Computed values

Ga2S3 (gallium(III) sulfide) (space group No. 109) / r²SCAN / unit-cell volume (Z = 4) 489.8 Å³
YRh2Bi2 (space group No. 59) / r²SCAN / conventional cell volume (10 atoms) 224.6 Å³
Ti7InN2 (space group Fm-3m) / MS1 / cell volume (40 atoms) 584.9 Å³
Ga2AsBi (space group No. 122) / r²SCAN / cell volume 431.6 Å³ / number of atoms in the cell 16
SnSSe (space group P63mc) / PBE+D3(BJ) / unit-cell volume 143.8 Å³ / number of atoms in the cell 6 / volume per atom 23.96 Å³
β-platinum dioxide / PET-OMAD-S+D3(BJ) (machine-learned potential) / volume of the conventional unit cell (Z = 2) 62.68 Å³ / volume per atom 10.45 Å³
Fe4CoNi2 (space group No. 42) / r²SCAN / unit cell volume 316.1 Å³ / number of formula units Z 4
NbMo3SSe7 (space group No. 6) / r2SCAN+D3(BJ) / unit-cell volume 245.7 Å³ / number of atoms in the cell 12
Mg3HgS4 (space group P-43m) / GAM / cell volume V 192.4 Å³ / number of formula units Z 1
La4Bi3 (space group No. 139) / r2SCAN+rVV10 / unit cell volume (28 atoms) 995.4 Å³
Ni3Cu2Al5 (space group No. 166) / r²SCAN / unit-cell volume (hexagonal axes) 364.2 Å³ / number of atoms in the cell 30 / volume per atom 12.14 Å³
CoPdSb2 (space group No. 164) / r²SCAN / cell volume V (4 atoms) 74.12 Å³
Rb2Bi2SnS6 (space group No. 147) / r²SCAN / volume of the unit cell (Z = 1) 324.4 Å³
Ca2CdZnO4 (space group Pmm2) / MACE-MPA-0 (machine-learned potential) / cell volume V 103.8 Å³ / number of atoms in the cell 8
C5H9NO2 (space group No. 19) / r2SCAN+rVV10 / conventional cell volume 552.8 Å³ / number of formula units Z 4 / volume per atom 8.130 Å³
VTaO4 (space group No. 166) / GGA-PBE / volume of the unit cell (hexagonal axes, Z = 3) 179.7 Å³
YSc4GaN6 (space group No. 99) / GGA-PBEsol / cell volume V (Z = 1) 139.1 Å³
Rb3TbS3 (space group No. 12) / r²SCAN / unit cell volume 1034 Å³ / number of atoms in the cell 28
ScAu2 (space group No. 139) / PET-OMAD-S (machine-learned potential) / unit cell volume 106.8 Å³ / number of atoms in the cell 6 / volume per atom 17.80 Å³
AgCo4 (space group No. 87) / PET-OMat-S (machine-learned potential) / cell volume V 122.6 Å³ / number of formula units Z 2 / volume per atom 12.26 Å³
V5Cr (space group No. 65) / PET-OMat-S (machine-learned potential) / cell volume 157.0 Å³ / number of atoms in the cell 12
HgZn2Te3 (space group No. 44) / r2SCAN+rVV10 / unit cell volume 361.2 Å³ / number of formula units Z 2
BeSe2 (space group Pa-3) / r²SCAN / cell volume V (12 atoms) 209.2 Å³ / volume per atom 17.43 Å³
Th2Ni17-type Lu2Co17 / r²SCAN / cell volume (Z = 2) 467.4 Å³
K2BaPo2 (space group No. 164) / r²SCAN / unit cell volume 233.9 Å³ / number of formula units Z 1 / volume per atom 46.79 Å³
AcAlO3 (space group Pm-3m) / HSE / unit cell volume 57.05 Å³ / number of atoms in the cell 5 / volume per atom 11.41 Å³
Pt4Ag (space group C2/m) / GGA-PBEsol / volume of the conventional unit cell (10 atoms) 152.7 Å³
SrGa2S2Se2 (space group No. 66) / r²SCAN / cell volume 716.5 Å³ / number of atoms in the cell 28
kotulskite (palladium monotelluride) / MACE-MPA-0 (machine-learned potential) / unit-cell volume (Z = 2) 89.61 Å³
MgPbHg2S4 (space group No. 8) / HSE / unit-cell volume 432.5 Å³ / number of formula units Z 2 / volume per atom 27.03 Å³
Cs2PbCl5Br (space group I4mm) / HSE / unit cell volume (Z = 2) 633.1 Å³
In2Ga7 (space group P-31m) / r²SCAN / unit cell volume 182.5 Å³ / number of formula units Z 1